ZnScO [P3] | r2SCAN (remark: the magnetic order is undecided) | magnetic moment per atom: 0.02 μB/atom
SrMnO3 [C2/m] | r2SCAN+U | magnetic moment per atom: 0.00 μB/atom
TbFeSi [P4/nmm] | r2SCAN (remark: 4f moments left out) | magnetic moment per atom: 0.00 μB/atom [measured: saturation moment per atom 1.37 μB (PbFCl type)]
Ta5Mn3 [P-4m2] | r2SCAN (remark: the magnetic order is undecided) | magnetic moment per atom: 0.38 μB/atom
Cu2NpCl6 [P21/c] | r2SCAN+U+rVV10 | magnetic moment per atom: 0.33 μB/atom
Sc4Fe2Ga5 [P2/m] | r2SCAN | magnetic moment per atom: 0.00 μB/atom
Ti2Se3 [C2/c] | r2SCAN | magnetic moment per atom: 0.00 μB/atom
Ca4SbS2 [Cmcm] | r2SCAN+rVV10 | magnetic moment per atom: 0.00 μB/atom